Calculated properties

Sc2ZrGaN [P4/mmm] by r2SCAN meta-GGA -> resistivity times mean free path along worst axis 17.0 ×10⁻¹⁶ Ω m²
Y4AlGe3 [Pmm2, no. 25] by r2SCAN meta-GGA -> resistivity times mean free path along worst axis 70.3 ×10⁻¹⁶ Ω m²
Sc2Pt2Zn3 [C2/m, no. 12] by r2SCAN meta-GGA -> resistivity times mean free path along worst axis 21.6 ×10⁻¹⁶ Ω m²
BaRhCu2 [R3m] by r2SCAN meta-GGA -> resistivity times mean free path along worst axis 57.3 ×10⁻¹⁶ Ω m²
YScAu6 [C2/m, no. 12] by r2SCAN meta-GGA -> resistivity times mean free path along worst axis 15.1 ×10⁻¹⁶ Ω m²
PtRh2Te2 [Ibam] by r2SCAN meta-GGA -> resistivity times mean free path along worst axis 33.8 ×10⁻¹⁶ Ω m²
YZrRu [P-62m, no. 189] by r2SCAN meta-GGA -> resistivity times mean free path along worst axis 22.6 ×10⁻¹⁶ Ω m²
ZrZnGe2 [P4/nmm, no. 129] by r2SCAN meta-GGA -> resistivity times mean free path along worst axis 105 ×10⁻¹⁶ Ω m²
FeRh6Zn5 [Immm, no. 71] by r2SCAN meta-GGA -> resistivity times mean free path along worst axis 16.7 ×10⁻¹⁶ Ω m²
Zr3Ru3Ge2B [P-62m, no. 189] by r2SCAN meta-GGA -> resistivity times mean free path along worst axis 120 ×10⁻¹⁶ Ω m²
Y6In2Ga [P-62m, no. 189] by r2SCAN meta-GGA -> resistivity times mean free path along worst axis 119 ×10⁻¹⁶ Ω m², spin polarisation of current 31 %
La4OsRhCl2 [P2/m, no. 10] by r²SCAN+rVV10 -> resistivity times mean free path along worst axis 171 ×10⁻¹⁶ Ω m²
WPd6Ag [P4/mmm, no. 123] by r2SCAN meta-GGA -> resistivity times mean free path along worst axis 85.8 ×10⁻¹⁶ Ω m²
Ti3Co4Ga [R-3m, no. 166] by r2SCAN meta-GGA -> resistivity times mean free path along worst axis 31.4 ×10⁻¹⁶ Ω m², spin polarisation of current 100 %
HfTi [Cmcm] by r2SCAN meta-GGA -> resistivity times mean free path along worst axis 16.5 ×10⁻¹⁶ Ω m², spin polarisation of current -9 %
LuNi2B2 [C2/c, no. 15] by r2SCAN meta-GGA -> resistivity times mean free path along worst axis 23.6 ×10⁻¹⁶ Ω m²
HfNb2Cr8Al [R3m, no. 160] by r2SCAN meta-GGA -> resistivity times mean free path along worst axis 17.0 ×10⁻¹⁶ Ω m²
CaMg6Ag4 [P-6m2, no. 187] by r2SCAN meta-GGA -> resistivity times mean free path along worst axis 16.4 ×10⁻¹⁶ Ω m²
Cs3K2OsO6 [C2/m, no. 12] by r2SCAN meta-GGA -> resistivity times mean free path along worst axis 428 ×10⁻¹⁶ Ω m², spin polarisation of current 100 %
CsK2Pt3P2 [R-3m, no. 166] by r²SCAN+rVV10 -> resistivity times mean free path along worst axis 48.8 ×10⁻¹⁶ Ω m²
ThRh2B2C [I4/mmm, no. 139] by r2SCAN meta-GGA -> resistivity times mean free path along worst axis 22.8 ×10⁻¹⁶ Ω m²
RbMnRuAs2 [I-4m2] by r2SCAN meta-GGA -> resistivity times mean free path along worst axis 99.6 ×10⁻¹⁶ Ω m², spin polarisation of current -23 %
CaFe4Sn6 [I-42m, no. 121] by r2SCAN meta-GGA -> resistivity times mean free path along worst axis 80.0 ×10⁻¹⁶ Ω m²
YSc2Pd4In [R-3m, no. 166] by r2SCAN meta-GGA -> resistivity times mean free path along worst axis 15.9 ×10⁻¹⁶ Ω m²
Zr2WIn [P4/mmm, no. 123] by r2SCAN meta-GGA -> resistivity times mean free path along worst axis 22.5 ×10⁻¹⁶ Ω m²
NiPd3Te2 [Ibam, no. 72] by r2SCAN meta-GGA -> resistivity times mean free path along worst axis 19.4 ×10⁻¹⁶ Ω m²
Ti4N3 [C2/m, no. 12] by r2SCAN meta-GGA -> resistivity times mean free path along worst axis 18.5 ×10⁻¹⁶ Ω m²
PdPt2Al2 [P4/mbm, no. 127] by r2SCAN meta-GGA -> resistivity times mean free path along worst axis 17.9 ×10⁻¹⁶ Ω m²
Na4ZnCr3O8 [R-3m, no. 166] by r²SCAN+U -> resistivity times mean free path along worst axis 116 ×10⁻¹⁶ Ω m², spin polarisation of current 100 %
BaNiSi [Cmce] by r2SCAN meta-GGA -> resistivity times mean free path along worst axis 50.2 ×10⁻¹⁶ Ω m²
Ba3Ag2Au4 [C2/m] by r2SCAN meta-GGA -> resistivity times mean free path along worst axis 42.1 ×10⁻¹⁶ Ω m²
BaSr3Pt [I4mm] by r²SCAN+rVV10 -> resistivity times mean free path along worst axis 70.2 ×10⁻¹⁶ Ω m²